First-principles data

Task: estimate the DFT (r2SCAN) result for AuDyIn (space group P-62m).
Answer: Vzz(In) -6.58 ×10²¹ V/m², (Vxx − Vyy)/Vzz at the In site 0.47, magnitude of CQ(In) 123 MHz and maximum indium nuclear quadrupole resonance (NQR) frequency 20.1 MHz

Q: What does r2SCAN+rVV10 give for Ba8P3NCl4 (space group R-3m)?
A: The Vzz(P) is 1.29 ×10²¹ V/m², the (Vxx − Vyy)/Vzz at the P site is 0.49, the Vzz(N) is 0.67 ×10²¹ V/m², the (Vxx − Vyy)/Vzz at the N site is 0.00, the magnitude of CQ(N) is 0.332 MHz and the maximum nitrogen nuclear quadrupole resonance (NQR) frequency is 0.249 MHz.

Q: What does DFT (r2SCAN) give for Sc4Cu3Ga (space group R-3m)?
A: The Vzz(Ga) is -0.79 ×10²¹ V/m², the (Vxx − Vyy)/Vzz at the Ga site is 0.00, the magnitude of CQ(Ga) is 3.29 MHz and the maximum gallium nuclear quadrupole resonance (NQR) frequency is 1.64 MHz.

Q: What does DFT (r2SCAN) give for BeNaO4V (space group I-4)?
A: The Vzz(O) is 2.81 ×10²¹ V/m², the (Vxx − Vyy)/Vzz at the O site is 0.26, the magnitude of CQ(O) is 1.74 MHz and the maximum oxygen nuclear quadrupole resonance (NQR) frequency is 0.514 MHz.